At the PBEsol level, CuNi2InS4 (I-42m) shows a unit-cell volume of 284.8 Å³ and a number of atoms in the cell of 16.
At the PBE level, Zr11VO24 (Pmm2) shows a unit cell volume of 412.2 Å³, a number of formula units Z of 1 and a volume per atom of 11.45 Å³.
At the PBEsol level, InAuO (P-42m) shows a volume of the unit cell of 235.8 Å³, a number of atoms in the cell of 12 and a volume per atom of 19.65 Å³.
According to PET-OMat-S (machine-learned potential), WNb2 (Fmmm) has a unit cell volume of 209.8 Å³ and a number of formula units Z of 4.
According to PBEsol, niobium(IV) carbide (P-6m2) has a unit cell volume (Z = 1) of 22.68 Å³.
At the r²SCAN+D3(BJ) level, W2MoSeS3Te2 (Cm) shows a cell volume (18 atoms) of 374.7 Å³.
At the MACE-MPA-0 (machine-learned potential) level, CoNiHg2 (P4/mmm) shows a unit cell volume (4 atoms) of 63.40 Å³.
According to r2SCAN, Lu3Pt3InSn2 (Amm2) has a unit cell volume of 374.9 Å³ and a number of formula units Z of 2.